crystal & symmetry & case & method & remark & result \\
\hline
monoclinic Sn₂IrRhTa₂ & Pm & - & DFT (r2SCAN) & - & elastic modulus c11 298 GPa; elastic modulus c12 136 GPa; elastic modulus c13 132 GPa; elastic modulus c22 299 GPa; elastic modulus c23 131 GPa; elastic modulus c33 303 GPa \\
monoclinic BiCoLa₄ & C2/c & - & DFT (r2SCAN) & - & N(E_F) 0.72 per eV per atom \\
epsilon-InSe & P6̄m2 & at 600 K & r2SCAN+rVV10 & - & third-order force as a percentage of the second-order force for classical thermal displacements 26; four-phonon percentage of the total scattering rate of heat-carrying phonons 26; wave-like tunneling share of κ_L in percent 2 \\
trigonal Ti₂Zr₅Hf₂O₉ & P31m & - & r2SCAN+U & - & ΔE_f -2.86 eV per atom \\
ZnIn2TeSe3 & P1 & - & r2SCAN and r2SCAN+rVV10 & signs depend on the cell's orientation & Pockels coefficient r32 0.57 pm/V; Pockels coefficient r51 0.55 pm/V; Pockels coefficient r23 0.53 pm/V; Pockels coefficient r31 -0.37 pm/V; Pockels coefficient r33 0.28 pm/V; Pockels coefficient r11 0.25 pm/V \\
hexagonal TaSnS₂ & P6̄m2 & - & DFT (r2SCAN) & - & EFG tensor eigenvalue V_zz for Sn 16.2 ×10²¹ V/m²; Sn-site field-gradient asymmetry parameter 0.00; EFG tensor eigenvalue V_zz for Ta -9.86 ×10²¹ V/m²; Ta-site field-gradient asymmetry parameter 0.00; size of the Ta NMR quadrupolar coupling C_Q 756 MHz; highest pure quadrupole resonance frequency of tantalum 162 MHz \\
tetragonal Mn₂GeS₄ & I4̄2m & - & DFT (r2SCAN) & doubtful: it relaxed to a cell whose proportions differ from the given one's by over 8% & softest optical mode frequency at q = 0 (negative if unstable) 89.34 cm⁻¹ \\
orthorhombic InZnON & Pca2₁ & - & DFT (r2SCAN) & - & size of the In NMR quadrupolar coupling C_Q 163 MHz; highest pure quadrupole resonance frequency of indium 27.1 MHz; EFG tensor eigenvalue V_zz for O 0.99 ×10²¹ V/m²; O-site field-gradient asymmetry parameter 0.18; size of the O NMR quadrupolar coupling C_Q 0.610 MHz; highest pure quadrupole resonance frequency of oxygen 0.182 MHz \\